Computed values

[HISS] GaAlBi2 (space group R3m), (11-20) surface, 4.5 Å film (remark: doubtful: it includes the strain energy of another functional's geometry): surface energy σ = 0.38 J/m²